Calculated properties

Within r2SCAN+rVV10, CdIn4Sb4S (I-4) is found to have a magnetic moment of 0.00 μB per atom.
TeSO5 (P-1) was studied in r2SCAN+rVV10, where its elastic constant (C45) equals 2.1 GPa, its elastic constant (C46) equals -10.3 GPa and its elastic constant (C56) equals -0.6 GPa.